Simulation summary

DFT-r2SCAN gives monoclinic Zr4AsTe5 (space group C2/m) a unit cell volume of 555.2 Å³ and a number of atoms in the cell of 20. DFT-r2SCAN predicts that monoclinic Al2GeO5 (space group C2/c) has a cell volume V of 288.3 Å³, a number of atoms in the cell of 32 and a volume per atom of 9.010 Å³. MACE-MPA-0 (machine-learned potential) predicts that triclinic MgH2MoO5 (space group P-1) has a volume of the unit cell of 226.7 Å³ and a number of formula units Z of 2. DFT-HSE06 gives tetragonal Ba2SrAlO (space group P4/mmm) a unit-cell volume of 155.8 Å³ and a number of formula units Z of 1. revTPSS gives Ni3Sn-type LaAl3 (space group P63/mmc) a unit cell volume (8 atoms) of 174.6 Å³ and a volume per atom of 21.83 Å³. DFT-r2SCAN gives tetragonal Ti2FeIr2CuGa2 (space group P-4m2) a cell volume of 110.6 Å³, a number of atoms in the cell of 8 and a volume per atom of 13.83 Å³. r²SCAN+rVV10 gives orthorhombic K2TiO2Se (space group Cmcm) a unit-cell volume (24 atoms) of 472.6 Å³ and a volume per atom of 19.69 Å³. DFT-PBE predicts that HfZrO4 (space group P21/c) has a cell volume V (12 atoms) of 155.4 Å³. DFT-r2SCAN predicts that orthorhombic CsMgAuTe2 (space group Cmme) has a unit cell volume of 728.2 Å³ and a number of formula units Z of 4. Stillinger-Weber (force field) gives Hg3ZnCdSeTe4 (space group Cm) a conventional cell volume of 627.8 Å³ and a number of atoms in the cell of 20. DFT-HSE06 gives hexagonal BaHTeI (space group P63mc) a cell volume of 310.0 Å³, a number of atoms in the cell of 8 and a volume per atom of 38.75 Å³. PET-OMat-S (machine-learned potential) predicts that Fe2RhCo (space group P4/mmm) has a unit cell volume (4 atoms) of 50.22 Å³.